DFT results

Formula	Symmetry	Functional	Result
tetragonal Ag1 F6 Ir1 Pd1	P4$_2$nm, #102	r²SCAN	magnetic moment 0.0 Bohr magnetons per atom
orthorhombic In2 O5 Pb1	Cmcm, #63	r²SCAN	mass density 7.18 g/cm3; decomposition energy ΔE$_d$ (compound minus competing phases) 43 meV atom⁻¹; cohesive energy (E$_{coh}$) 4.20 eV per atom